DFT results

Within DFT (r2SCAN), Ti2Mn5AlB2 in P4/mbm is found to have a nearest neighbours (Mn–B) of 2.12 Å, a nearest neighbours (Mn–Al) of 2.53 Å and a nearest neighbours (Ti–B) of 2.56 Å. monoclinic CuPbAsO4 in P2/c was studied in r2SCAN+U+rVV10, where its volume equals 15.9 Å³ per atom. the Ru(0001)/NbN(001) interface was studied in r2SCAN+rVV10, where its work of separation equals 3.44 J/m², its work of adhesion (at most twice the metal's surface energy) equals 3.44 J/m², its contact angle equals 86.5 degrees and its spacing equals 2.17 Å. Within DFT (r2SCAN), Sc4Co2RuSn in R-3m is found to have a quadrupole coupling size (Ru) of 60.5 MHz, a highest NQR line (Ru) of 18.2 MHz, a field gradient Vzz (Sn) of -4.09 ×10²¹ V/m² and a field gradient's asymmetry (Sn) of 0.00. tetragonal ScRuZn5 intermetallic in P4/mmm was studied in hybrid DFT (HSE06), where its lowest optical phonon at the zone centre (negative if imaginary) equals 49.43 cm⁻¹. monoclinic lanthanum manganese selenide (La4MnSe7) in Cm was studied in r2SCAN+rVV10, where its band centre from the valence band top (filled shells, Se 4p) equals -1.99 eV. cubic ZrPdCuAl intermetallic in F-43m was studied in DFT (r2SCAN), where its states at the Fermi level equals 0.36 per eV per atom. orthorhombic chromium nickel phosphide (Cr3NiP2) in Pmc21 was studied in DFT (r2SCAN), where its volume equals 12.3 Å³ per atom. trigonal indium gallium iridium oxide (InGaIrO6) in P-31c was studied in DFT (r2SCAN), where its electrons per atom (filled shells, Ga 4p) equals 0.7, its band centre from the valence band top (filled shells, Ga 4p) equals -4.47 eV, its electrons per atom (filled shells, Ir 5d) equals 6.0, its band centre from the valence band top (filled shells, Ir 5d) equals -4.84 eV, its electrons per atom (filled shells, O 2p) equals 4.8 and its band centre from the valence band top (filled shells, O 2p) equals -3.24 eV. NiPd5Al6 in Immm was studied in DFT (r2SCAN), where its reflectance (450 nm) equals 34 %, its reflectance (550 nm) equals 30 %, its reflectance (633 nm) equals 69 % and its reflectance (650 nm) equals 74 %. Within hybrid DFT (HSE06), trigonal Si2Te3 in P-31m is found to have a calculated band gap with spin-orbit coupling of 0.00 eV. As measured, Si2Te3 (hexagonal, P-31c) has a band gap of 1.89 eV. Within DFT (r2SCAN), orthorhombic niobium arsenide (Nb5As3) in Pnma is found to have an elastic constant (C11) of 306 GPa, an elastic constant (C12) of 135 GPa, an elastic constant (C13) of 137 GPa, an elastic constant (C22) of 273 GPa, an elastic constant (C23) of 128 GPa and an elastic constant (C33) of 308 GPa. monoclinic C9H16BNS in Cc was studied in r2SCAN+rVV10, where its electrons per atom (filled shells, C 2p) equals 3.0, its band centre from the valence band top (filled shells, C 2p) equals -5.15 eV, its electrons per atom (filled shells, H 1s) equals 0.7, its band centre from the valence band top (filled shells, H 1s) equals -5.46 eV, its electrons per atom (filled shells, B 2p) equals 2.2 and its band centre from the valence band top (filled shells, B 2p) equals -3.19 eV. Within DFT (PBEsol), Pt10PbGe in Pmmm is found to have a lowest optical phonon at the zone centre (negative if imaginary) of 35.70 cm⁻¹. Sr4Ce3NpN8 in R-3m was studied in DFT (r2SCAN), where its magnetisation equals 0.13 T. Within r2SCAN+rVV10, monoclinic GdK3As2S8 in C2/c is found to have a highest phonon frequency of 469 cm-1, a highest longitudinal phonon frequency at gamma of 467 cm-1, a mean phonon frequency of 188 cm-1, a Debye temperature of the mean phonon frequency of 361 K, a widest phonon gap of 115 cm-1 and a zero point energy of 35.0 meV/atom. Si2CSn in Fmm2 (+1.5% biaxial strain in the (010) plane) was studied in hybrid DFT (HSE06), where its volume equals 18.9 Å³ per atom. The (10-12) surface of hexagonal MgGa2 intermetallic in P63/mmc (terminated by a half layer of Mg, with Ga beneath) was studied in DFT (r2SCAN), where its tensile surface stress averaged over directions equals 0.9 N/m. monoclinic rubidium silver thorium selenide (Rb2Ag2ThSe4) in C2/m was studied in r2SCAN+rVV10, where its mean Bader charge (Rb) equals 0.80 e, its mean Bader charge (Ag) equals 0.21 e, its mean Bader charge (Th) equals 2.22 e and its mean Bader charge (Se) equals -1.06 e. The 121Sb Mössbauer spectrum of BiSb3Te3S3 in Cm was studied in r2SCAN+rVV10, where its mean isomer shift against InSb equals -6.74 mm/s. A neutral C monovacancy in cubic tantalum cobalt carbide (Ta3Co3C) in Fd-3m (C-rich limit) was studied in DFT (r2SCAN), where its defect formation energy equals 1.65 eV. Within r2SCAN+rVV10, amorphous Al50Si25Y25 oxide (remark: a learned potential made the glass) is found to have a density of 3.458 g/cm³, a Young's modulus of 102.418 GPa, a mean coordination of the cations of 4.786, a mean bond length of 1.937 Å and a formation energy of -3.306 eV/atom. the Ag(111)/B-terminated ScB2(0001) interface was studied in r2SCAN+rVV10, where its work of separation equals 2.89 J/m², its work of adhesion (at most twice the metal's surface energy) equals 2.48 J/m², its contact angle equals 0 degrees and its spacing equals 2.13 Å. Within DFT (r2SCAN), K4Mg3H10 in I4/mmm is found to have an energy above hull of 0.0 meV/atom, a cohesive energy of 2.23 eV/atom and a density of 1.69 g/cm³. Within DFT (r2SCAN), double perovskite ReScSr2O6 is found to have a nearest neighbours (Re–O) of 1.93 Å, a nearest neighbours (Sc–O) of 2.06 Å and a nearest neighbours (Sr–O) of 2.57 Å. TlAgAcCl5 in C2/c was studied in r2SCAN+rVV10, where its calculated band gap equals 3.75 eV. Within DFT (r2SCAN), tetragonal Y4Ru3Pt intermetallic in P4/mmm is found to have a mean Bader basin volume (Y) of 14.3 Å³, a mean Bader basin volume (Ru) of 24.9 Å³ and a mean Bader basin volume (Pt) of 27.1 Å³. An In dopant on a Ga site neighboring a Ga monovacancy in monoclinic Ga2O3 was studied in hybrid DFT (HSE06) (remark: In_Ga–v_Ga(+1) can rearrange into a lower defect; In_Ga–v_Ga can rearrange into a lower defect; the host may rearrange around In_Ga–v_Ga(+1); v_Ga(+1) can rearrange into a lower defect; the host may rearrange around v_Ga(+1); v_Ga can rearrange into a lower defect), where its binding energy (positive if they attract) (In_Ga(0) + v_Ga(+1) → In_Ga–v_Ga(+1)) equals -0.93 eV. the β-Ga2O3(001)–TiSi2 interface was studied in r2SCAN with HSE06 band edges (remark: this method failed its lab check), where its electron barrier equals -0.02 eV and its hole barrier equals 4.20 eV. tetragonal Ag5Cu4 intermetallic in I4/mmm was studied in BEEF-vdW (remark: doubtful: it includes the strain energy of another functional's geometry), where its energy of formation equals 0.06 eV per atom. hexagonal Li8GeO6 in P63cm (at T = 600 K) was studied in DFT (r2SCAN), where its lattice thermal conductivity within one 100 nm grain (a) equals 3.4 W/(m K), its lattice thermal conductivity within one 100 nm grain (b) equals 3.4 W/(m K) and its lattice thermal conductivity within one 100 nm grain (c) equals 3.1 W/(m K). Within hybrid DFT (HSE06), AgBC4N4 in P-43m is found to have a lattice constant a of 5.783 Å, a density of 1.913 g/cm³ and a mean distance to the nearest neighbour of 1.306 Å. Measurements on it find a = 5.732 Å (cubic) and a density of 1.964 g/cm³ (cubic, X-ray density).